Simulation summary

| Compound | Symmetry | Theory | Result |
|---|---|---|---|
| Ag2CaSrCl6 | R3 | r²SCAN+rVV10 | volume of the unit cell (hexagonal axes) 789.3 Å³; number of formula units Z 3 |
| Zr5CuSb3 | P63/mcm | PBE | volume of the unit cell (Z = 2) 376.8 Å³ |
| Ge2Ga2Te5 | P-3m1 | LDA | volume of the unit cell 226.1 Å³; number of formula units Z 1 |
| Ni4PdSc | F-43m | optPBE-vdW | volume of the unit cell (24 atoms) 314.1 Å³; volume per atom 13.09 Å³ |
| Cs3HBr2 | P-6m2 | r²SCAN | volume of the unit cell 263.2 Å³; number of atoms in the cell 6; volume per atom 43.86 Å³ |
| SnCu2Te3 | Cm | BEEF-vdW | volume of the unit cell (Z = 2) 365.5 Å³ |
| AlCr2YO6 | R3 | HSEsol | volume of the unit cell (hexagonal axes, Z = 3) 302.3 Å³ |
| W2VTa | Pmmm | r²SCAN | volume of the unit cell 63.10 Å³; number of atoms in the cell 4 |
| Sn3ZnO4 | P4mm | rev-vdW-DF2 | volume of the unit cell (8 atoms) 141.4 Å³; volume per atom 17.68 Å³ |
| C15H13MnNO5 | P-1 | r²SCAN+rVV10 | volume of the unit cell (Z = 2) 688.1 Å³ |
| ordered GaP0.5As0.5 | Cm | PET-OMat-S (machine-learned potential) | volume of the unit cell (24 atoms) 535.1 Å³ |
| MoTaTi | C2/m | r²SCAN+rVV10 | volume of the unit cell 198.8 Å³; number of atoms in the cell 12; volume per atom 16.57 Å³ |
| V6Sc4C9 | C2/m | r²SCAN | volume of the unit cell (Z = 2) 403.6 Å³; volume per atom 10.62 Å³ |
| zinc blende ZnS | - | PET-OMAD-S (machine-learned potential) | volume of the unit cell 153.8 Å³; number of formula units Z 4 |
| LaZr2Sn | Cmcm | PBEsol | volume of the unit cell 426.1 Å³; number of formula units Z 4 |
| CsCl-type cesium iodide | - | LDA | volume of the unit cell 84.92 Å³; number of atoms in the cell 2 |
| lanthana (La2O3) | P-4m2 | r²SCAN | volume of the unit cell 93.19 Å³; number of atoms in the cell 5; volume per atom 18.64 Å³ |
| CoMo7 | Im-3m | PBEsol | volume of the unit cell (Z = 2) 236.6 Å³ |
| ordered Sn0.25Ge0.375Si0.375 | Pm | r²SCAN | volume of the unit cell (8 atoms) 196.5 Å³ |
| SrGeN2 | I-42d | r²SCAN | volume of the unit cell (Z = 4) 230.2 Å³; volume per atom 14.38 Å³ |
| TiAl5 | P-3m1 | PBEsol | volume of the unit cell (Z = 2) 195.0 Å³ |
| CaLiAs | Pnma | HSE06 | volume of the unit cell 245.9 Å³; number of atoms in the cell 12 |
| MgGa2SnN4 | Pmm2 | HSE06 | volume of the unit cell 95.97 Å³; number of atoms in the cell 8; volume per atom 12.00 Å³ |
| rock salt aluminum arsenide | Fm-3m | PBEsol | volume of the unit cell 145.0 Å³; number of formula units Z 4 |